First-principles data

Compound; Space group; Functional; Volume [Å³ per atom]
Ag2In2S3Te; C2; hybrid DFT (HSE06); 26.9